Formula  Symmetry  Functional  Result
AuH3SI3  #7  r²SCAN+rVV10  average atomic basin volume of gold from Bader analysis 22.9 Å3; average atomic basin volume of hydrogen from Bader analysis 5.6 Å3; average atomic basin volume of sulfur from Bader analysis 26.1 Å3; average atomic basin volume of iodine from Bader analysis 43.8 Å3
Cu2Co(AsO4)2  #2  r²SCAN+U  average atomic basin volume of copper from Bader analysis 10.1 Å3; average atomic basin volume of cobalt from Bader analysis 11.4 Å3; average atomic basin volume of arsenic from Bader analysis 7.5 Å3; average atomic basin volume of oxygen from Bader analysis 13.5 Å3
HfRh6Zn5  Cmmm  r2SCAN meta-GGA  average atomic basin volume of hafnium from Bader analysis 11.6 Å3; average atomic basin volume of rhodium from Bader analysis 16.8 Å3; average atomic basin volume of zinc from Bader analysis 10.8 Å3
GdYH2Br4  P-6m2  r²SCAN+rVV10  average atomic basin volume of gadolinium from Bader analysis 15.7 Å3; average atomic basin volume of yttrium from Bader analysis 13.9 Å3; average atomic basin volume of hydrogen from Bader analysis 7.6 Å3; average atomic basin volume of bromine from Bader analysis 33.4 Å3